formula; symmetry; method; result
HfTi2N3; P-3m1; DFT (PBE); "volume of the conventional unit cell 62.05 Å³; number of formula units Z 1"
tetragonal Ge1 Se4 Zn2; I4̄2m, tetragonal; optB86b-vdW; volume of the conventional unit cell (14 atoms) 340.8 Å³
Nb2O5; Pmm2; PET-MAD-S 1.6 (machine-learned potential); "unit-cell volume 174.2 Å³; number of atoms in the cell 14"
CdY; Pm-3m; PET-OMat-S (machine-learned potential); "cell volume V 52.80 Å³; number of atoms in the cell 2"
ZB gallium(III) arsenide; -; DFT (PBEsol); "volume of the conventional unit cell (Z = 4) 184.2 Å³; volume per atom 23.02 Å³"
hexagonal Al3 Cu2 Pt1 Zr3; P6̄2m, hexagonal; DFT-LDA; "volume of the unit cell 145.6 Å³; number of formula units Z 1"
monoclinic Mo1 Si6 W2; C2/m, monoclinic; DFT (PBEsol); "conventional cell volume 240.3 Å³; number of atoms in the cell 18; volume per atom 13.35 Å³"
NaLaCu2Sb2; P-3m1; DFT (r2SCAN); "unit cell volume 144.8 Å³; number of atoms in the cell 6; volume per atom 24.13 Å³"
monoclinic Ca2 Ge1 Mg2 Si1; P2₁/m, monoclinic; DFT (r2SCAN); "unit cell volume 275.2 Å³; number of formula units Z 2; volume per atom 22.94 Å³"
orthorhombic As2 B1 In2 N1; Imm2, orthorhombic; SevenNet-l3i5 (machine-learned potential); "volume of the conventional unit cell (Z = 2) 228.6 Å³; volume per atom 19.05 Å³"
BN; R3m; hybrid DFT (HSE06); "cell volume V (hexagonal axes) 65.34 Å³; number of atoms in the cell 6"
monoclinic Nb5 Pt1; C2/m, monoclinic; DFT (r2SCAN); "unit cell volume (Z = 2) 210.1 Å³; volume per atom 17.51 Å³"